Crystal, Symmetry, Method, Result
calcium peroxide (001) [I4/mmm]/zinc oxide (10-10) [P6_3mc] heterojunction, -, r²SCAN+rVV10 with HSE06 band edges, valence offset (film less substrate) 0.00476 eV; conduction offset (film less substrate) 2.59 eV
Co1 Fe3, "P4/mmm, No. 123", r²SCAN, shear modulus 101 GPa; Young's modulus 258 GPa